Computed values

Y(0001) on N-terminated Ta2N(0001) by r2SCAN+rVV10 (remark: this method failed its lab check) => interfacial work of separation 3.58 J/m^2, interfacial work of adhesion (bounded above by 2γ of the metal) 2.42 J/m^2, wetting angle 0 deg
ordered Rb0.5K0.5EuBi (P4mm) by r2SCAN+rVV10 => heat of formation -0.80 eV/atom
Ni3InSn5 (P6/mmm) by r2SCAN => spectral width of the hyperbolic regime 0.00 eV, ⟨ε2^inter⟩ (800–2500 nm) 55
C2H9N4NaO3S (P-1) by r2SCAN => r2SCAN band gap before spin-orbit correction 3.67 eV
Si2ClF5 (I4mm) by r2SCAN (remark: without LO-TO splitting) => top zone-centre optical mode 931 cm-1
NbVO4 (P21/c) by r2SCAN+U => CBM effective mass 1.10 m₀
Ga2Ni3S2 (R-3m) by r2SCAN => d ln M/d ln V 6.19, K 93.3 GPa
TiF (R-3m), +1% (0001) biaxial strain by r2SCAN (remark: doubtful: the average over energy may be far from the value at the Fermi level itself, and can even change the other way) => electronic density of states near the Fermi level (within about 0.2 eV) 0.358 states/eV per atom, average electron speed at the Fermi level 1.345 10⁵ m/s
K2MgCl4 (I4/mmm), electrons by r2SCAN + spin-orbit coupling => max. power factor/τ (T = 300 K) 2.7 ×10¹⁰ W/(m K² s), max. power factor/τ (T = 600 K) 7.4 ×10¹⁰ W/(m K² s), max. power factor/τ (T = 900 K) 13 ×10¹⁰ W/(m K² s)
Ti2N2O (C2/m) by MACE-MPA-0 (machine-learned potential) => heat of formation -1.96 eV/atom
Ru5VTa2 (Pbam) by r2SCAN => nearest-neighbour bond length d(V–Ru) 2.48 Å, nearest-neighbour bond length d(Ta–Ru) 2.60 Å
ordered Hg0.5Cd0.5Se (Pmn21) by r2SCAN + spin-orbit coupling (remark: The undoped crystal's own electrons and holes change the coefficient by 10 μV/K or more up to 10¹⁸ per cm³ at 300 K, up to 10¹⁹ at 600 K and up to 10²⁰ at 900 K, and the second set's often at heavier doping and lower temperature too. Those values, of which some even have their sign reversed, hang on the gap, and on giving electrons and holes the same relaxation time. r2SCAN usually makes a gap too narrow. HSE06 gives these bands a gap of 0.56 eV) => intrinsic Seebeck coefficient at 300 K with DOS scattering -148 uV/K, intrinsic Seebeck coefficient at 600 K with DOS scattering -73 uV/K, intrinsic Seebeck coefficient at 900 K with DOS scattering -55 uV/K
FeCuSb (P4/nmm) by r2SCAN-L => calculated band gap Eg 0.00 eV
Ti3Ni4Sb4 (I-42m) by r2SCAN + spin-orbit coupling (remark: The undoped crystal's own electrons and holes change the coefficient by 10 μV/K or more up to 10¹⁸ per cm³ at 600 K and up to 10²⁰ at 900 K, and the second set's often at heavier doping and lower temperature too. Those values, of which some even have their sign reversed, hang on the gap, and on giving electrons and holes the same relaxation time. HSE06 gives these bands a gap of 0.81 eV) => intrinsic thermopower at 600 K -25 uV/K, intrinsic thermopower at 900 K -73 uV/K
C12H16Br4CuN2 (P-1) by r2SCAN+rVV10 => average net Bader charge per N atom -1.36 e, average net Bader charge per H atom 0.15 e, average net Bader charge per Cu atom 0.78 e, average net Bader charge per C atom 0.16 e, average net Bader charge per Br atom -0.59 e
ordered Mg0.5Zn0.5O (P3m1), wavelength: 589 by HSE06 with independent particles => HSE06 absorption coefficient at 589 nm 0 per μm, ε∞ (HSE06-IPA) 3.01, Vd (HSE06 bands) 27.2